{"formula": "Ba3GaPd3", "sg": "No. 12", "xc": "r2SCAN meta-GGA", "worst-axis ρ0λ [×10⁻¹⁶ Ω m²]": 56.7}
{"formula": "FeGaRh2", "sg": "No. 225", "xc": "r2SCAN meta-GGA", "logarithmic volume derivative of the magnetic moment": 0.44, "bulk modulus [GPa]": 216}
{"formula": "B2NiO6Sr2", "sg": "No. 12", "case": "at a temperature of 300 K", "xc": "r²SCAN+U", "cubic anharmonic force as a percentage of the harmonic force at classical thermal displacements": 14, "four-phonon percentage of the total scattering rate of heat-carrying phonons": 7, "off-diagonal contribution to lattice thermal conductivity in percent": 8}
{"formula": "Cl6Li2PbSr", "sg": "No. 146", "xc": "HSE06 hybrid DFT", "calculated E_gap [eV]": 4.89}
{"formula": "AlCu2InO4", "sg": "No. 51", "case": "neutral Cu-on-In antisite (CuIn), calculated in a cell of 32 atoms", "xc": "HSE06 hybrid DFT", "calculated energy of the lowest unoccupied state relative to the highest occupied state [eV]": 0.000, "net magnetic moment of the simulation cell (spin only) [μB]": 2, "maximum local spin moment [μB]": 0.791}
{"formula": "α-Al(100) on top of tetragonal BiOCl(001)", "xc": "r²SCAN+rVV10", "remark": "this method failed a lab check: work of separation", "work of separation per unit area [J/m^2]": 0.269}
{"formula": "SSc6Se2Te3", "sg": "No. 12", "xc": "r2SCAN meta-GGA", "density of states at the Fermi level with spin-orbit coupling [per eV per atom]": 0.13}
{"formula": "PdSrZn", "sg": "No. 62", "xc": "r2SCAN meta-GGA", "electron-phonon resistivity at 300 K [μΩ·cm]": 16.0}